Nb on Mo's site in MoTe2 [P-6m2] (site 2h at 1/3 2/3 0.32, in the growth that favours it most) was studied in r2SCAN+rVV10 with HSE06 band edges, where its defect formation energy ΔHD,q (q = +1, EF = EV) equals 0.48 eV, its defect formation energy ΔHD,q (q = 0, EF = EV) equals 0.29 eV and its defect formation energy ΔHD,q (q = -1, EF = EV) equals 0.61 eV. Within r2SCAN with HSE06 band edges, B on Sn's site in SrCaSn [Pnma] (in the growth that favours it most) is found to have a defect formation energy ΔHD,q (q = 0, EF = EV) of 2.28 eV and a defect formation energy ΔHD,q (q = -1, EF = EV) of 2.72 eV. Within r2SCAN with HSE06 band edges, Al on Mg's site in Sr2MgGe2O7 [P-421m] (in the growth that favours it most) is found to have a defect formation energy ΔHD,q (q = +1, EF = EV) of -3.99 eV and a defect formation energy ΔHD,q (q = -1, EF = EV) of 5.94 eV. Zr replacing Sc in BiScO3 [C2/c, no. 15] (4e site at (0, 0.25, 0.25), most favorable growth conditions for the defect) was studied in r2SCAN with HSE06 band edges, where its defect formation energy ΔHD,q (q = +1, EF = EV) equals -2.21 eV and its defect formation energy ΔHD,q (q = -1, EF = EV) equals 4.59 eV. Within r2SCAN+rVV10 with HSE06 band edges, interstitial H in Ba2BiInS5 [Cmc21] (in the growth that favours it most) is found to have a defect formation energy ΔHD,q (q = +1, EF = EV) of 0.10 eV and a defect formation energy ΔHD,q (q = -1, EF = EV) of 3.47 eV. Within r2SCAN with HSE06 band edges, Mg vacancy in Ba2Mg(BO3)2 [R-3m] (in the growth that favours it most) is found to have a defect formation energy ΔHD,q (q = +2, EF = EV) of 4.86 eV, a defect formation energy ΔHD,q (q = +1, EF = EV) of 5.17 eV, a defect formation energy ΔHD,q (q = 0, EF = EV) of 4.58 eV, a defect formation energy ΔHD,q (q = -1, EF = EV) of 4.62 eV and a defect formation energy ΔHD,q (q = -2, EF = EV) of 6.01 eV. F replacing Se in Ag2MgSiSe3S [Cm, no. 8] (Wyckoff position 4b at (0.11, 0.23, 0.71), most favourable chemical potential limit for the defect) was studied in r2SCAN with HSE06 band edges, where its defect formation energy ΔHD,q (q = +1, EF = EV) equals 0.76 eV, its defect formation energy ΔHD,q (q = 0, EF = EV) equals 2.53 eV and its defect formation energy ΔHD,q (q = -1, EF = EV) equals 3.73 eV. S on O's site in C12H10Dy2O16 [P-1] (site 2i at 0.19 0.44 0.43, in equilibrium with the phases into which the crystal would decompose) was studied in r2SCAN+rVV10 with HSE06 band edges, where its defect formation energy ΔHD,q (q = +2, EF = EV) equals -0.02 eV, its defect formation energy ΔHD,q (q = 0, EF = EV) equals 1.20 eV and its defect formation energy ΔHD,q (q = -1, EF = EV) equals 5.31 eV. Within r2SCAN with HSE06 band edges, Sb replacing Sn in half-Heusler ScAuSn (in the growth limit that most favours this defect) is found to have a defect formation energy ΔHD,q (q = +1, EF = EV) of -0.08 eV and a defect formation energy ΔHD,q (q = 0, EF = EV) of 0.21 eV. Cr on As's site in BaAs2O6 [C2/c] (site 4e at 0 0.69 0.25, in the growth that favours it most) was studied in r2SCAN with HSE06 band edges, where its defect formation energy ΔHD,q (q = +1, EF = EV) equals -1.08 eV, its defect formation energy ΔHD,q (q = 0, EF = EV) equals 0.61 eV, its defect formation energy ΔHD,q (q = -1, EF = EV) equals 3.85 eV, its defect formation energy ΔHD,q (q = -2, EF = EV) equals 7.69 eV and its defect formation energy ΔHD,q (q = -3, EF = EV) equals 12.41 eV. Within r2SCAN+rVV10 with HSE06 band edges, Te on S's site in Bi2TeS2 [R3m] (site 3a at 0 0 0.83, in the growth that favours it most) is found to have a defect formation energy ΔHD,q (q = +2, EF = EV) of -0.38 eV, a defect formation energy ΔHD,q (q = +1, EF = EV) of 0.13 eV and a defect formation energy ΔHD,q (q = 0, EF = EV) of 0.08 eV. Al replacing Hf in Hf3N4 [C2/m, no. 12] (4i site, fractional coordinates 0.23, 0, 0.73, growth regime where this defect forms most readily) was studied in r2SCAN with HSE06 band edges, where its defect formation energy ΔHD,q (q = +3, EF = EV) equals 1.56 eV, its defect formation energy ΔHD,q (q = +2, EF = EV) equals 2.49 eV, its defect formation energy ΔHD,q (q = +1, EF = EV) equals 3.37 eV and its defect formation energy ΔHD,q (q = -1, EF = EV) equals 3.88 eV. Within r2SCAN with HSE06 band edges, N on S's site in CaAgScS3 [P21/m] (site 2e at 0.57 0.25 0.37, in the growth that favours it most) is found to have a defect formation energy ΔHD,q (q = 0, EF = EV) of 2.93 eV and a defect formation energy ΔHD,q (q = -1, EF = EV) of 2.95 eV. Sm replacing La in La2Si2O7 [P1, no. 1] (at (0.06, 0.53, 0.48) on Wyckoff site 1a, growth optimized to form this defect) was studied in r2SCAN with HSE06 band edges, where its defect formation energy ΔHD,q (q = 0, EF = EV) equals 0.02 eV, its defect formation energy ΔHD,q (q = -1, EF = EV) equals 5.76 eV and its defect formation energy ΔHD,q (q = -2, EF = EV) equals 12.10 eV. Si replacing B in Pr2MoB2O9 [P-1, no. 2] (2i site, fractional coordinates 0.24, 0.75, 0.84, growth regime where this defect forms most readily) was studied in r2SCAN with HSE06 band edges, where its defect formation energy ΔHD,q (q = +1, EF = EV) equals -1.88 eV and its defect formation energy ΔHD,q (q = 0, EF = EV) equals 1.53 eV. Within r2SCAN with HSE06 band edges, a vacant B site in B2CS [I-42d, no. 122] (in the growth limit that most favours this defect) is found to have a defect formation energy ΔHD,q (q = +3, EF = EV) of 3.57 eV, a defect formation energy ΔHD,q (q = +2, EF = EV) of 3.52 eV, a defect formation energy ΔHD,q (q = +1, EF = EV) of 3.11 eV, a defect formation energy ΔHD,q (q = 0, EF = EV) of 3.24 eV, a defect formation energy ΔHD,q (q = -1, EF = EV) of 3.90 eV and a defect formation energy ΔHD,q (q = -2, EF = EV) of 6.16 eV.